r2SCAN with independent particles and HSE06's gap, at 589 nm gives K2SnP2 [Ibam] (gap: HSE06, wavelength: 589, thickness: 500) a real part of the refractive index at 589 nm (provided the direct gap exceeds the photon energy) of 2.70 and a double refraction at 589 nm (if that is longer than the direct-gap wavelength) of 0.381.